Calculated properties

Task: estimate the r2SCAN shifted to the HSE06 gap result for LaVN3 (P1).
Answer: refractive index at 589 nm (at 32° from c) 3.29, refractive index at 589 nm (at 42° from a) 3.77 and refractive index at 589 nm (at 50° from a) 4.06

Task: estimate the r2SCAN shifted to the HSE06 gap result for KW2O5(AsO4) (P2_12_12_1).
Answer: refractive index at 589 nm (along a) 2.02, refractive index at 589 nm (along b) 2.05 and refractive index at 589 nm (along c) 1.99